O6 Pb2 Sn1 Ti1 (space group Fm-3m, #225) by PBEsol -> conventional cell volume (Z = 4) 511.3 Å³
Cs3UF8 (space group P63mc) by r²SCAN+U -> unit cell volume (Z = 2) 511.4 Å³, volume per atom 21.31 Å³
rocksalt yttrium bismuthide by PBE+SOC -> unit cell volume (Z = 4) 253.1 Å³
Cs1 Mo2 O8 V1 (space group P-3m1, #164) by PBE+U -> unit cell volume (Z = 1) 235.6 Å³
N1 V2 W1 (space group C2/m, #12) by r²SCAN+SOC -> cell volume (8 atoms) 94.19 Å³, volume per atom 11.77 Å³
C1 O1 Se1 (space group R3m, #160) by HSE06+D3 -> unit cell volume (hexagonal axes, 9 atoms) 230.7 Å³, volume per atom 25.63 Å³
LiCrH2 (space group C2/m) by r2SCAN -> unit cell volume (Z = 4) 137.4 Å³
stannite Cu2BeSnSe4 (space group I-42m, #121) by r²SCAN+rVV10 -> unit cell volume (Z = 2) 339.7 Å³, volume per atom 21.23 Å³
C2 Ti3 (space group R3m, #160) by PET-OMAD-S (machine-learned potential) -> unit-cell volume (hexagonal axes) 177.3 Å³, number of formula units Z 3
BaPbTe2 (space group R3m) by r2SCAN -> volume of the conventional unit cell (hexagonal axes) 473.1 Å³, number of formula units Z 3, volume per atom 39.42 Å³
cubic potassium tantalate by PW91 -> conventional cell volume (5 atoms) 65.10 Å³, volume per atom 13.02 Å³
MgHg3S3Te (space group Pmn21) by PET-OMat-S+D3(BJ) (machine-learned potential) -> cell volume V 433.6 Å³, number of formula units Z 2
CsHfHTe2 (space group P21/m) by r²SCAN+rVV10 -> unit cell volume (Z = 2) 314.7 Å³
zincblende beryllium telluride by PBE -> unit-cell volume 181.8 Å³, number of formula units Z 4
C2 Ir1 Pt1 Sr2 (space group Pmmm, #47) by r²SCAN+SOC -> unit cell volume 119.2 Å³, number of formula units Z 1
CsAlTe2 (space group Immm) by r2SCAN -> volume of the unit cell (Z = 4) 684.7 Å³